1. trigonal BaMgVF₆ in P3̄1c, #163: DFT-HSE06 largest unsigned sphere-projected magnetic moment among vanadium sites 2.28 μ_B
2. orthorhombic Cu₃Au₂Ga in Cmmm, #65: DFT-r2SCAN Cu 3d projected DOS at the Fermi level (states/eV per Cu atom) 0.11, Au 5d projected DOS at the Fermi level (states/eV per Au atom) 0.087, Ga 4s projected DOS at the Fermi level (states/eV per Ga atom) 0.12, Ga 4p projected DOS at the Fermi level (states/eV per Ga atom) 0.43
3. orthorhombic Mg₂Ag₃PdZn₂ in Fmmm, #69: DFT-HSE06 average volume per atom 17 Å3/atom
4. I4/mmm In(001) on P6/mmm La10Si8O3(10-10): r2SCAN+rVV10 ideal work of separation 1.61 J m⁻², shortest distance across the interface 2.71 angstrom, contact potential 1.14 eV
5. trigonal MoTiSiC₃ in P3m1, #156: DFT-r2SCAN electronic density of states near the Fermi level (within about 0.2 eV) 0.396 states/eV per atom
6. ZnSe₁₋ₓTeₓ (x = 0.3125)/ZnₓCd₁₋ₓSe (x = 0.9375), (001) orientation, at the in-plane lattice constant of ZnSe₀.₆₈₇₅Te₀.₃₁₂₅: HSE06 + spin-orbit coupling conduction band offset ΔEc (positive if lower in ZnSe₀.₆₈₇₅Te₀.₃₁₂₅) -0.162 eV, valence band offset ΔEv (positive if lower in Zn₀.₉₃₇₅Cd₀.₀₆₂₅Se) 0.393 eV, calculated band gap of ZnSe₀.₆₈₇₅Te₀.₃₁₂₅ 1.869 eV, calculated band gap of Zn₀.₉₃₇₅Cd₀.₀₆₂₅Se 2.100 eV
7. monoclinic LaAcTh₂Sb₄ in P2/m, #10: r2SCAN+rVV10 electron occupation of the 5d subshell per lanthanum atom 2.0, electron occupation of the 4f subshell per lanthanum atom 0.2, EF-referenced center of mass of the occupied La 4f partial DOS -1.77 eV, electron occupation of the 6d subshell per actinium atom 2.2, electron occupation of the 5f subshell per actinium atom 0.4, EF-referenced center of mass of the occupied Ac 5f partial DOS -3.30 eV
8. monoclinic Li₂SrThCl₈ in P2/m, #10: r2SCAN+rVV10 density-of-states mass of conduction electrons 19 m_e, conduction band effective density of states Nc at 300 K 2.1e+21 cm^-3, energy of the next conduction band above the lowest one 0.00 eV, effective hole mass 13 m_e, hole density-of-states effective mass 16 m_e, VB effective density of states at 300 K 1.6e+21 cm^-3
9. Fm3̄m Ag(111) on a Pnma InSbS₃(001) substrate: r2SCAN+rVV10 shortest distance across the interface 2.60 angstrom, interface dipole Δ -0.162 eV
10. tetragonal ZrCoSiH in P4/nmm, #129: DFT-r2SCAN heat of formation -0.7 eV atom⁻¹
11. BaSrAs4 in Pm: r2SCAN+rVV10 (remark: metallic, and in good metals electrons carry most of the heat) Pugh's ratio B/G 2.12, P-wave velocity VP 3.74 km/s, shear-wave speed cs 2.02 km/s, average sound velocity 2.25 km/s, ΘD 223 K, κL,min 0.48 W m⁻¹ K⁻¹
12. In2GaAlO6 in Cm, +0.5% biaxial strain in the (010) plane: SevenNet-0 (machine-learned potential) average volume per atom 12 Å3/atom